Calculated properties

| formula | symmetry | system | functional | remark | result |
|---|---|---|---|---|---|
| Ta2O5 | C2 | electrons | HSE06 + SOC | - | thermopower at 900 K for a doping level of 1e+18 cm⁻³ -750 μV/K; thermopower at 900 K for a doping level of 1e+19 cm⁻³ -552 μV/K; thermopower at 900 K for a doping level of 1e+20 cm⁻³ -356 μV/K; thermopower at 900 K for a doping level of 1e+21 cm⁻³ -176 μV/K |
| FeCo₄ | I4/mmm, no. 139 | - | r2SCAN meta-GGA | metallic, and in good metals electrons carry most of the heat | B/G ratio 1.89; longitudinal wave velocity 6.28 km/s; transverse sound velocity 3.50 km/s; average speed of sound 3.90 km/s; Debye temperature θ_D 519 K; minimum lattice contribution to the thermal conductivity 1.5 W/mK |
| K₂HgSnSe₄ | I4̄2m, no. 121 | - | r2SCAN+rVV10 | - | phononic thermal conductivity κ_ph parallel to the crystallographic a axis at 300 K from the BTE at the r2SCAN level 0.57 W/mK; b-axis lattice thermal conductivity at 300 K from the Boltzmann transport equation with r2SCAN 0.57 W/mK; r2SCAN BTE lattice thermal conductivity along c at 300 K 1.28 W/mK; Λ at κ_cum/κ_L = 0.5 (r2SCAN phonon BTE, 300 K) 10.3 nm; mean κ_lat at 300 K with no phonon–isotope scattering (r2SCAN phonon BTE) 0.81 W/mK; four-phonon scattering rate of heat-carrying phonons normalized to their total rate at 300 K (Boltzmann equation, r2SCAN functional) 14.3 % |
| Na2HgMnCl6 | R3 | spins alternating (0001) planes | r2SCAN meta-GGA | - | magnetization M 0.0 μ_B/atom |
| SnGeSi4 | I-4m2 | - | GFN1-xTB (tight binding) | - | shear modulus (VRH average) 32.62 GPa; polycrystalline Young's modulus (Hill) 85.97 GPa; elastic modulus C11 129.8 GPa; elastic modulus C12 43.84 GPa; elastic modulus C13 63.12 GPa; elastic modulus C33 108.0 GPa |
| LiTi₂(AsO₄)₃ | R3̄c, no. 167 | - | r2SCAN meta-GGA | - | electron density-of-states effective mass 3.8 mₑ; CB effective density of states at 300 K 1.9e+20 per cm³; energy offset of the second conduction band from the first 0.16 eV; m_h* 2.3 mₑ; hole DOS effective mass 2.6 mₑ; effective valence band density of states (300 K) 1.1e+20 per cm³ |
| Ti₁₂CoAl₃ | P4/mmm, no. 123 | - | r2SCAN meta-GGA | - | average atomic basin volume of titanium from Bader analysis 14.2 Å³; average atomic basin volume of cobalt from Bader analysis 21.7 Å³; average atomic basin volume of aluminum from Bader analysis 22.4 Å³ |
| Hf2Co12Si7 | P-6 | - | r2SCAN + SOC | - | spin magnetization 0.25 T |
| Sc2PtAg | P4/mmm | - | r2SCAN meta-GGA | doubtful | density of states N(E) averaged over approximately E_F ± 0.2 eV 0.624 states/eV per atom |
| SrAs₄ | P4₁2₁2, no. 92 | - | r2SCAN+rVV10 | - | energy above hull (E_hull) 112 meV per atom; E_coh 3.32 eV per atom; volumetric mass density 4.36 g/cc |
| CaYPdAg | F4̄3m, no. 216 | - | r2SCAN meta-GGA | - | real part of the relative permittivity at 633 nm -7.2; imaginary part of the dielectric constant at a wavelength of 633 nm 8.8 |
| KNa₂AsO₄ | Pmn2₁, no. 31 | - | r2SCAN meta-GGA | - | electron density-of-states effective mass 0.47 mₑ; CB effective density of states at 300 K 8.1e+18 per cm³; energy offset of the second conduction band from the first 2.01 eV; m_h* 12 mₑ; hole DOS effective mass 15 mₑ; effective valence band density of states (300 K) 1.5e+21 per cm³ |
| MgHf₃ | I4/mmm, no. 139 | - | r2SCAN meta-GGA | - | interband contribution to ε_2 at 0.5 eV 79; interband contribution to ε_2 at 0.75 eV 60; interband contribution to ε_2 at 1 eV 51; interband contribution to ε_2 at 1.25 eV 38; interband contribution to ε_2 at 1.5 eV 31; interband contribution to ε_2 at 2 eV 21 |
| sillimanite (Al₂SiO₅) | Pnma, no. 62 | H interstitial | r2SCAN with HSE06 band edges | - | transition level (-/+) above E_v 4.52 eV; transition level (-/+) below E_c 2.55 eV |
| AgZnF5 | P21/c | - | r2SCAN meta-GGA | - | energy above hull (E_hull) 70 meV per atom; E_coh 2.96 eV per atom; volumetric mass density 4.52 g/cc |
| Ni₂Ge(100)/NiSi₂(110) | - | - | r2SCAN+rVV10 | - | work of interfacial separation 2.55 J m-2; minimum atom–atom distance between film and substrate 2.17 Å; interfacial contact potential 0.0873 eV |
| RbK₃Ru₂O₈ | P3̄m1, no. 164 | - | r2SCAN meta-GGA | - | effective mass of holes in the a–b plane 13 mₑ; hole effective mass along [001] 42 mₑ |
| Ca3Sn2O7 | Cmc21 | - | r2SCAN0 | - | heat of formation -2.6 eV per atom |
| Ba₃MgPt₂O₉ | P6₃/mmc, no. 194 | for T = 600 K | r2SCAN meta-GGA | - | phonon frequency at which cumulative κ_lat reaches 50% of the total 49 cm⁻¹; phonon frequency at which cumulative κ_lat reaches 90% of the total 133 cm⁻¹ |
| Th₂O(PO₄)₂ | Cmce, no. 64 | CB electrons | r2SCAN + SOC | The electrons are so heavy that they may hop rather than move in bands, which the calculation assumes | thermopower at 900 K for a doping level of 1e+18 cm⁻³ -852 μV/K; thermopower at 900 K for a doping level of 1e+19 cm⁻³ -653 μV/K; thermopower at 900 K for a doping level of 1e+20 cm⁻³ -455 μV/K; thermopower at 900 K for a doping level of 1e+21 cm⁻³ -257 μV/K |
| LuGaO₃ | P6₃cm, no. 185 | - | HSE06 hybrid DFT | - | computed lowest direct bandgap 4.69 eV |
| YScGa₂N₄ | P4mm, no. 99 | - | r2SCAN meta-GGA | - | lowest Γ-point phonon frequency excluding acoustic modes (imaginary reported as negative) -244.9 cm⁻¹ |
| Sc₂Au₂Sn | P4/mbm, no. 127 | - | HSE06 hybrid DFT | - | computed E_gap 0.0 eV |
| glassy Al₀.₆₇Ba₀.₃₃O₁.₃₄ | - | - | r2SCAN+rVV10 | a learned potential made the glass | harmonic phonon specific heat at 500 K 0.592 J/g·K; harmonic phonon specific heat at 600 K 0.617 J/g·K |
| Hg₂TeBr₃ | P2₁/c, no. 14 | neutral Hg vacancy (4-fold site), 24-site supercell, all Δμ = 0 relative to the elemental phases | DFT-LDA | doubtful: it includes the strain energy of another functional's geometry | ΔE_f 1.7 eV |
| In15Bi4Sb | P4/mmm | - | r2SCAN+rVV10 | - | interband contribution to ε_2 at 3 eV 11; interband contribution to ε_2 at 5 eV 1.9 |
| HfZr₂TaSe₈ | P2/m, no. 10 | under uniaxial strain of +2.4% in the [100] direction | rev-vdW-DF2 | - | volume 24 A^3/atom |
| Ca2CN2O | R-3m | - | MACE-MPA-0 (machine-learned potential) | - | lowest Γ-point phonon frequency excluding acoustic modes (imaginary reported as negative) 118.5 cm⁻¹ |
| Tl₂TiF₆ | P3̄m1, no. 164 | - | r2SCAN meta-GGA | - | band-gap shift per unit pressure -169 meV/GPa; computed V(dE_g/dV) 5.77 eV; computed derivative of the smallest direct gap with respect to ln V 5.38 eV; K 34.1 GPa |
| Ca₂ScTaO₆ | P2₁/m, no. 11 | for T = 300 K | r2SCAN meta-GGA | - | ω at 50% κ_ph accumulation (100 nm grains) 88 cm⁻¹; ω at 90% κ_ph accumulation (100 nm grains) 331 cm⁻¹ |
| Pd(111)–1L-PtSe₂ interface | - | - | r2SCAN+rVV10 with HSE06 band edges | this method failed a lab check: a barrier's change between two contacts, against spectra | Φ_Bn 1.163 eV; Φ_Bp 0.578 eV |
| BaZnF₄ | I4/mcm, no. 140 | - | r2SCAN meta-GGA | - | heat of formation -3.3 eV per atom |